First-principles data

Pb2InTaO6 (P4/mmm) by MACE-MPA-0 (machine-learned potential) → cell volume V (10 atoms) 143.1 Å³
TeO2Br2 (P4/mmm) by DFT (r2SCAN) → cell volume V (Z = 1) 120.5 Å³
Cd3N2 (R-3c) by DFT (LDA) → cell volume V (hexagonal axes) 443.1 Å³, number of formula units Z 6
Zn2SSe (P3m1) by PET-OMat-S (machine-learned potential) → cell volume V 87.60 Å³, number of formula units Z 1, volume per atom 21.90 Å³